Simulation summary

crystal	symmetry	functional	result
Mg$_{6}$Sn$_{3}$Sr$_{2}$	#189	r2SCAN meta-GGA	cell volume V 310.2 Å³; number of formula units Z 1; volume per atom 28.20 Å³
AlB2-type yttrium disilicide	-	DFT (PBEsol)	cell volume V (3 atoms) 55.82 Å³
Cr$_{7}$Mo$_{2}$N$_{10}$	#10	r2SCAN meta-GGA	cell volume V (Z = 1) 179.5 Å³
Ba2LaBiO6	R-3	SCAN0	cell volume V (hexagonal axes, Z = 3) 499.8 Å³
Ca4Cd	P-1	HISS	cell volume V (5 atoms) 192.9 Å³
KSrTiRuO6	F-43m	r²SCAN+U	cell volume V (40 atoms) 475.2 Å³
Ca$_{3}$Ir$_{2}$Ni$_{2}$O$_{12}$Sr	#34	r2SCAN meta-GGA	cell volume V (40 atoms) 460.0 Å³
Co$_{2}$LaNSn	#63	r2SCAN meta-GGA	cell volume V 330.8 Å³; number of atoms in the cell 20; volume per atom 16.54 Å³